SevenNet-0 (machine-learned potential) predicts that PtIr₃Ge₂Si₂ (Amm2, orthorhombic) has a lowest optical phonon at the zone centre (negative if imaginary) of 43.47 cm⁻¹.
GGA-PBEsol gives TaHfWMo (P4mm) a lowest optical phonon at the zone centre (negative if imaginary) of 100.2 cm⁻¹, a resistivity from phonons at 300 K (in the basal plane) of 13.10 μΩ cm, a resistivity from phonons at 300 K (along c) of 14.24 μΩ cm, an electron-phonon coupling constant λ of 0.719 and an electrons' mean free path at 300 K of 4.702 nm.
GGA-PBEsol predicts that MgAl₂O₄ spinel (uniaxial [110] strain of +0.8%) has a lowest optical phonon at the zone centre (negative if imaginary) of 252.0 cm⁻¹, a mean lattice thermal conductivity at 300 K of 33.29 W/(m K) and a mean lattice thermal conductivity at 300 K with a single isotope of each element of 33.67 W/(m K). As measured, unstrained MgAl2O4 (spinel, Fd-3m) has a thermal conductivity of 14.6 W/(m K) (300 K).
r²SCAN predicts that Cu₂SiS₃ (Cmc2₁, orthorhombic) (uniaxial [100] strain of +1%) has a lowest optical phonon at the zone centre (negative if imaginary) of 67.94 cm⁻¹, a mean electronic relative permittivity of 7.798 and a long-wavelength refractive index (mean over directions) of 2.793.
PET-MAD-S 1.6 (machine-learned potential) gives gamma′-TaCo₃ (+1.5% (001) biaxial strain, out-of-plane dimension fixed) a lowest optical phonon at the zone centre (negative if imaginary) of 167.0 cm⁻¹.
GGA-PBEsol gives ordered In₀.₅Ga₀.₅Pd (Cmcm, orthorhombic) a lowest optical phonon at the zone centre (negative if imaginary) of 37.49 cm⁻¹.
r²SCAN predicts that SrAgIn (Imm2, orthorhombic) (-2.25% (001) biaxial strain, out-of-plane dimension fixed) has a lowest optical phonon at the zone centre (negative if imaginary) of 62.39 cm⁻¹.
GGA-PBEsol gives Ti₄B₂SnPb (P2/m, monoclinic) a lowest optical phonon at the zone centre (negative if imaginary) of 71.45 cm⁻¹.
PET-OMAD-S (machine-learned potential) predicts that ordered Ba₀.₂₅Ca₀.₇₅MgSbH (I4mm, tetragonal) has a lowest optical phonon at the zone centre (negative if imaginary) of 67.08 cm⁻¹.
r²SCAN gives In3Al3N2Sb4 (P3m1) a lowest optical phonon at the zone centre (negative if imaginary) of -160.8 cm⁻¹.
BLYP predicts that C40 CrSi2 (P6222) (-3% biaxial strain in the (0001) plane) has a lowest optical phonon at the zone centre (negative if imaginary) of 206.2 cm⁻¹.
MACE-MPA-0 (machine-learned potential) predicts that FePt (P4/mmm, tetragonal) (cell parameters taken from TaPt) has a lowest optical phonon at the zone centre (negative if imaginary) of 70.67 cm⁻¹.
r²SCAN predicts that ordered In₀.₄Ga₀.₆As₀.₄Sb₀.₆ (R3m, rhombohedral) (-1% biaxial strain parallel to (10-10)) has a lowest optical phonon at the zone centre (negative if imaginary) of 30.17 cm⁻¹.
r²SCAN predicts that Li2MgCdBiSb (Pmm2) (+5.4% shear strain between [001] and [100]) has a lowest optical phonon at the zone centre (negative if imaginary) of 50.81 cm⁻¹.
r²SCAN predicts that SiS2 (P3221) (at 4.5 GPa) has a lowest optical phonon at the zone centre (negative if imaginary) of 80.98 cm⁻¹, a mean electronic relative permittivity of 5.877, a long-wavelength refractive index (mean over directions) of 2.424 and a birefringence (extraordinary less ordinary index) of 0.134.
PET-OMat-S (machine-learned potential) predicts that Nb₄Co₃Ni (Amm2, orthorhombic) has a lowest optical phonon at the zone centre (negative if imaginary) of -40.84 cm⁻¹.